Ba₂SnO₂Se₂ in #139
functional: r2SCAN
valence-band hole effective mass within the ab plane: 0.63 m_0
effective mass of holes in the c direction: 4.2 m_0

BiOF in Pnma
functional: r2SCAN
d_NN(Bi–O): 2.20 Å
d_NN(Bi–F): 2.47 Å